First-principles data

r2SCAN+rVV10 predicts that C15H15ClF3NO3S [P-1] has an energy above the convex hull of 281 meV per atom, a crystal binding energy relative to isolated atoms of 4.76 eV/atom and a density of 1.56 g/cm3.
r2SCAN predicts that a self-trapped hole in chalcopyrite CdSiAs2 [I-42d] (remark: no self-trapped carrier was found) has a self-trapping energy EST of 0.00 eV.
r2SCAN + spin-orbit coupling gives electrons in TmMgGa [P-62m] (remark: The undoped crystal's own electrons and holes change the coefficient by 10 μV/K or more up to 10²¹ per cm³ at 300 K, up to 10²¹ at 600 K and up to 10²¹ at 900 K, and the second set's often at heavier doping and lower temperature too. Those values hang on the overlap, and on giving electrons and holes the same relaxation time. r2SCAN can close a real gap. In the DFT code and without spin-orbit coupling, HSE06 gives these bands no gap) a S (300 K, doping 1e+18 cm⁻³) of -18 uV/K, a S (300 K, doping 1e+19 cm⁻³) of -18 uV/K, a S (300 K, doping 1e+20 cm⁻³) of -19 uV/K and a S (300 K, doping 1e+21 cm⁻³) of -22 uV/K.
r2SCAN+SOC gives Ba2CuAu [R3m] (on the lattice of Ba2CuZn) a density of electronic states g(E) within roughly 0.2 eV on either side of the Fermi level of 0.691 states/eV per atom and a Fermi velocity averaged over the Fermi surface of 3.348 10⁵ m/s.
r2SCAN+rVV10 gives C4H8GeO8 [P21/c] a single-crystal elastic constant C44 of 16.9 GPa, a single-crystal elastic constant C55 of 13.5 GPa, a single-crystal elastic constant C66 of 16.0 GPa, a single-crystal elastic constant C15 of -3.4 GPa, a single-crystal elastic constant C25 of 4.4 GPa and a single-crystal elastic constant C35 of 0.5 GPa.
r2SCAN predicts that Zr2ON2 [P1] has a main Raman peak position of 472 cm-1, an integrated intensity of the strongest Raman line as a percentage of the total of 5, a Raman scattering efficiency S of the strongest mode of 130 ×10⁻⁹ per cm per sr, a spectrally integrated Raman efficiency (all bands) of 2900 ×10⁻⁹ per cm per sr and an average electronic contribution to the dielectric constant of 7.04.
r2SCAN + spin-orbit coupling predicts that FeBeSi [Fdd2] has a r2SCAN band gap with spin-orbit coupling of 0.93 eV.
r2SCAN gives defect chalcopyrite HgAl2Se4 [I-4] an electron polaron coupling constant α of 0.812, an electron polaron stabilization energy of 17 meV, a polaron mass for electrons of 0.23 m_e and an effective LO phonon energy ħω_LO of 21 meV.